ScMnPd4 in F-43m by DFT-r2SCAN => unit cell volume (24 atoms) 402.1 Å³
HfSn in P213 by MACE-MPA-0 (machine-learned potential) => unit cell volume 181.3 Å³, number of atoms in the cell 8
BiGaO3 in Pcca by DFT-r2SCAN => unit cell volume 278.4 Å³, number of formula units Z 4, volume per atom 13.92 Å³
Co3Sn3Si in Cm by DFT (LDA) => cell volume V 223.8 Å³, number of atoms in the cell 14
FeCoPt4Ni3 in Cm by DFT-PBEsol => unit cell volume 229.2 Å³, number of atoms in the cell 18
ordered Hf0.25Ti0.75N in I4/mmm by BEEF-vdW => volume of the unit cell 163.9 Å³, number of atoms in the cell 16
NaSrAs in F-43m by optB88-vdW => volume of the conventional unit cell 370.2 Å³, number of formula units Z 4
NbPt6Sn in P4/mmm by optB88-vdW => cell volume V (Z = 1) 132.0 Å³
Zr2TiAu in P42/mmc by EAM (force field) => unit cell volume 171.4 Å³, number of atoms in the cell 8, volume per atom 21.42 Å³
Cd4Zn2S3Se3 in P3m1 by DFT (LDA) => unit cell volume (12 atoms) 287.5 Å³, volume per atom 23.96 Å³
rock-salt cesium fluoride in Fm-3m by SevenNet-l3i5+D3(BJ) (machine-learned potential) => conventional cell volume 222.0 Å³, number of atoms in the cell 8
Au2GeMoO6 in P-4 by DFT-r2SCAN => unit cell volume (80 atoms) 1123 Å³, volume per atom 14.04 Å³
CaNi3O4 in Pm-3n by DFT-PBEsol => unit-cell volume (16 atoms) 155.9 Å³
Ga4Al2PSb5 in P3m1 by SevenNet-0 (machine-learned potential) => cell volume V 339.7 Å³, number of atoms in the cell 12
ScTaTi4 in F-43m by DFT-PBE => unit-cell volume 453.3 Å³, number of formula units Z 4
Nb3V3CoRh in R3 by DFT-r2SCAN => unit-cell volume (hexagonal axes, Z = 3) 354.6 Å³